Ti2NbN3 (Immm) | DFT-r2SCAN | volume of the unit cell 119.3 Å³ | number of formula units Z 2
PtAu2Cu4 (Cmmm) | MACE-MPA-0 (machine-learned potential) | conventional cell volume 206.7 Å³ | number of atoms in the cell 14
CsCl-type PdMn | DFT-PBE (remark: not the ground state) | conventional cell volume (2 atoms) 30.45 Å³
BaSbTe3 (P212121) | HSEsol | volume of the conventional unit cell (Z = 8) 1385 Å³ | volume per atom 34.62 Å³
AcSbS (P4/nmm) | r²SCAN+rVV10 | unit cell volume 170.6 Å³ | number of atoms in the cell 6
TiNi6In (P4/mmm) | DFT-r2SCAN | cell volume 95.84 Å³ | number of formula units Z 1
CsGdNiO3 (Cmcm) | r²SCAN+U | volume of the unit cell 442.8 Å³ | number of atoms in the cell 24
Fe2TiO5 (Cmc21) | r²SCAN+U | conventional cell volume 521.3 Å³ | number of atoms in the cell 32
SrMg2Y (P4/mmm) | DFT-PBEsol | cell volume V (Z = 1) 122.0 Å³
MoGeSi (I4mm) | DFT-r2SCAN | volume of the conventional unit cell 85.14 Å³ | number of formula units Z 2
Sr4PdAu7Sn2Ge6 (I-42m) | PET-OMAD-S (machine-learned potential) | unit cell volume (Z = 2) 862.6 Å³
In5PAs4 (I-4) | MACE-MPA-0 (machine-learned potential) | unit cell volume 579.6 Å³ | number of atoms in the cell 20
HfZrS2Se2 (P3m1) | LDA+SOC | cell volume 133.0 Å³ | number of formula units Z 1 | volume per atom 22.17 Å³
Ca2InSbO6 (C2/m) | SevenNet-0+D3(BJ) (machine-learned potential) | unit cell volume 256.3 Å³ | number of formula units Z 2
Sr2Ru4Ge2AsP (Amm2) | DFT-HSE06 | conventional cell volume (20 atoms) 372.5 Å³
MgSb2As2 (P21/c) | DFT-r2SCAN | volume of the unit cell 272.1 Å³ | number of formula units Z 2
hcp K | DFT-PBEsol (remark: doubtful) | conventional cell volume 138.4 Å³ | number of atoms in the cell 2
Li2SiB3 (R-3m) | DFT-r2SCAN | volume of the conventional unit cell (hexagonal axes) 445.0 Å³ | number of formula units Z 6
Li2EuGeS4 (I-42m) | DFT-PBEsol | volume of the conventional unit cell (Z = 2) 313.6 Å³
Pb2NiIrO6 (C2/m) | DFT-r2SCAN | volume of the unit cell 245.4 Å³ | number of atoms in the cell 20
CoNi3Cu4 (Fmm2) | EAM (force field) | volume of the conventional unit cell 368.2 Å³ | number of formula units Z 4 | volume per atom 11.51 Å³
Y2AgAu3In2 (P-4m2) | DFT-r2SCAN | unit-cell volume (Z = 1) 167.8 Å³
Mn3Ir (Pm-3m) | DFT-r2SCAN | volume of the conventional unit cell 60.29 Å³ | number of atoms in the cell 4
Nb4CoP (P4/mcc) | PET-OMat-S (machine-learned potential) | unit cell volume (Z = 2) 190.3 Å³
InGa2BP4 (R3m) | GFN1-xTB (tight binding) | unit cell volume (hexagonal axes) 495.4 Å³ | number of atoms in the cell 24 | volume per atom 20.64 Å³
Cs2MgI3Br (Immm) | r²SCAN+rVV10 | volume of the conventional unit cell 588.7 Å³ | number of formula units Z 2
GdScB4 (P6/mmm) | DFT-r2SCAN | unit cell volume 134.5 Å³ | number of atoms in the cell 12
Nb2Ta3Mo4 (P-3m1) | DFT-HSE06 | unit cell volume (9 atoms) 149.9 Å³
Nb2V3Ni (P63/mmc) | DFT-r2SCAN | unit cell volume (Z = 2) 173.6 Å³ | volume per atom 14.47 Å³
C9H14BrCl3 (P-1) | r²SCAN+rVV10 | volume of the conventional unit cell 548.6 Å³ | number of formula units Z 2
BaPdTe (F-43m) | r²SCAN0 | volume of the unit cell (Z = 4) 362.4 Å³ | volume per atom 30.20 Å³
InGaSe2 (R3m) | DFT (LDA) | unit cell volume (hexagonal axes) 309.3 Å³ | number of atoms in the cell 12